Computed values

TiAuGa in F-43m; r²SCAN-L; atomic volume 18.7 Å^3/atom
L12 MnNi3, uniaxial strain ε = -2% along [110]; optB88-vdW; electronic density of states near the Fermi level (within about 0.2 eV) 1.103 states/eV per atom; average electron speed at the Fermi level 2.412 10⁵ m/s; spin polarisation of the electronic states near the Fermi level 6.15 %; largest local magnetic moment (spin contribution) 3.143 μ_B; strain-induced change in total energy 3.606 meV atom⁻¹; uniaxial stress σ (positive in tension) -5.369 GPa; vs measured: unstrained MnNi3 (Pm-3m): ordered moment 3.2 μB (for Mn, ordered alloy)
rhombohedral Pt2Sn5 intermetallic in R-3m, rhombohedral; DFT (r2SCAN); calculated density 9.80 g/cm^3; energy above the lowest-energy combination of other phases 66 meV atom⁻¹; cohesive energy 4.23 eV/atom; total density of states (TDOS) at EF 0.36 per eV per atom
trigonal AlAsGeSe in P3m1, trigonal; MACE-MPA-0+D3(BJ) (machine-learned potential); atomic volume 24.7 Å^3/atom
monoclinic silver bismuth niobium oxide AgBi5Nb4O18 in Cm, monoclinic; r²SCAN shifted to the HSE06 gap + SOC; n(0) 2.34; high-frequency dielectric constant 5.50; index of refraction at 589 nm 2.43; optical anisotropy Δn in the long-wavelength limit 0.040; double refraction for 589 nm light 0.043; νd 21
Lu3ScO6 in R-3, Cl on O's site, site 18f at 0.03 0.21 0.4; r²SCAN with HSE06 band edges; 300 K emission peak width (FWHM) for capture of a VBM hole by the 0 charge state 0.65 eV
monoclinic Th4GeAsSe2 in P2/m, monoclinic; r²SCAN+rVV10; real part of the dielectric constant at a wavelength of 633 nm 0.23; optical dielectric constant (imaginary part, 633 nm) 5.0
RhPdB in C2/m; DFT (r2SCAN); 4d orbital population per Rh atom (occupied states) 8.2; Rh 4d-band center vs. EF (occupied states) -2.92 eV; 4d orbital population per Pd atom (occupied states) 9.2; Pd 4d-band center vs. EF (occupied states) -3.36 eV; 2p orbital population per B atom (occupied states) 2.3; B 2p-band center vs. EF (occupied states) -5.31 eV
monoclinic yttrium gold oxide Y4AuO7 in C2/m, monoclinic; DFT (r2SCAN); NN Au–O separation 2.05 Å; NN Y–O separation 2.20 Å
tetragonal TaGaAl2 intermetallic in I4/mmm, tetragonal; DFT (PBEsol); modulus of rigidity 106 GPa; E 254 GPa
cubic SrCaZnAl intermetallic in F-43m, cubic; DFT (r2SCAN); 3d orbital population per Zn atom (occupied states) 10; Zn 3d-band center vs. EF (occupied states) -7.14 eV; 3p orbital population per Al atom (occupied states) 3.3; Al 3p-band center vs. EF (occupied states) -0.98 eV
orthorhombic Ta3WSe2S6 in Imm2, orthorhombic; r²SCAN+rVV10; net magnetic moment μ 0.00 μB per atom
tetragonal terbium nickel silicide TbNi2Si2 in I4/mmm, tetragonal, Cu incorporated on the Si sublattice, 1/10 substitution; DFT (PBEsol); substitution energy 2.09 eV
rhombohedral Ba2SeI in R-3m, rhombohedral; r²SCAN+rVV10; atomic volume 38.5 Å^3/atom
tetragonal Cs3Re2OCl10 in I4/mmm, tetragonal; r²SCAN+rVV10; rhenium electric field gradient (Vzz) 26.4 ×10²¹ V/m²; EFG asymmetry parameter η at the Re site 0.21; unsigned quadrupole coupling constant (QCC) of Re 1239 MHz; highest zero-field quadrupole resonance frequency of the Re nuclei 368 MHz; oxygen electric field gradient (Vzz) -4.28 ×10²¹ V/m²; EFG asymmetry parameter η at the O site 0.15
tetragonal scandium hafnium silicide ScHf2Si2 in P4/mbm, tetragonal; DFT (r2SCAN); unscreened Drude plasma frequency ħω_p 2.84 eV; minimum unscreened ħω_p over polarizations 2.78 eV; first (lowest) plasmon energy 17.67 eV; solar-weighted absorptance of an optically thick sample 48 %; daylight transmittance of a 10 nm film 24 %; width of the hyperbolic region 0.00 eV